{"compound": "As2 Ga6 P3 Sb1", "space_group": "#25", "method": "PET-MAD-S 1.6 (machine-learned potential)", "volume of the conventional unit cell [Å³]": 268.8, "number of atoms in the cell": 12}
{"compound": "In1 N1 Sc2 Y1", "space_group": "#123", "method": "DFT (PBEsol)", "volume of the conventional unit cell (Z = 1) [Å³]": 93.74}
{"compound": "Heusler Pd₂ZrIn", "method": "DFT (PBEsol)", "volume of the conventional unit cell [Å³]": 278.7, "number of formula units Z": 4}
{"compound": "Au31 In1 S16", "space_group": "#166", "method": "B3LYP", "volume of the conventional unit cell (hexagonal axes, Z = 3) [Å³]": 3866, "volume per atom [Å³]": 26.85}
{"compound": "Ni5In2Pb", "space_group": "I4/mmm", "method": "r2SCAN meta-GGA", "volume of the conventional unit cell [Å³]": 230.5, "number of atoms in the cell": 16, "volume per atom [Å³]": 14.41}
{"compound": "Ca2 Ga2 La1 Zn2", "space_group": "#166", "method": "MACE-MPA-0 (machine-learned potential)", "volume of the conventional unit cell (hexagonal axes, Z = 3) [Å³]": 547.9, "volume per atom [Å³]": 26.09}
{"compound": "As1 Ga1 In1 N1", "space_group": "#156", "method": "DFT-LDA", "volume of the conventional unit cell [Å³]": 73.03, "number of formula units Z": 1}
{"compound": "Ca1 Pd1 Sr1", "space_group": "#14", "method": "r2SCAN meta-GGA", "volume of the conventional unit cell (Z = 4) [Å³]": 381.1}
{"compound": "C3 Si1 Ta2 Zr2", "space_group": "#44", "method": "PET-MAD-S 1.6 (machine-learned potential)", "volume of the conventional unit cell (Z = 2) [Å³]": 215.7}
{"compound": "CuZn2AlSe4", "space_group": "I-42m", "method": "PET-OMat-S (machine-learned potential)", "volume of the conventional unit cell (Z = 2) [Å³]": 366.2}
{"compound": "Ba1 O5 Sn2", "space_group": "#64", "method": "HSE06 hybrid DFT", "volume of the conventional unit cell (Z = 8) [Å³]": 930.6}
{"compound": "Cu1 Ir1", "space_group": "#129", "method": "MS0", "volume of the conventional unit cell [Å³]": 50.32, "number of formula units Z": 2}